{"compound": "Zn2PtMg3Y3", "space_group": "P-62m", "method": "r²SCAN", "remark": "metallic, and in good metals electrons carry most of the heat", "K/μ": 2.49, "speed of longitudinal sound waves [km s⁻¹]": 4.29, "transverse wave speed cT [km s⁻¹]": 2.19, "mean sound velocity vm [km s⁻¹]": 2.46, "TD [K]": 260, "minimum lattice contribution to the thermal conductivity [W m⁻¹ K⁻¹]": 0.61}
{"compound": "Sn4TeS3", "space_group": "Pm", "method": "r²SCAN and r²SCAN+rVV10", "remark": "signs depend on the cell's orientation", "electronic term of the EO tensor element r33 [pm/V]": -2.24, "electronic term of the EO tensor element r11 [pm/V]": -1.48, "electronic term of the EO tensor element r21 [pm/V]": -2.12, "electronic term of the EO tensor element r13 [pm/V]": 0.88, "electronic term of the EO tensor element r23 [pm/V]": 0.88, "electronic term of the EO tensor element r62 [pm/V]": -2.36}